DFT results

According to r2SCAN, NbWMo4 (C2/m) has a DOS at the Fermi level (SOC included) of 0.47 per eV per atom.
According to r2SCAN, TaNb14In (P4/mmm) has a DOS at the Fermi level (SOC included) of 1.12 per eV per atom.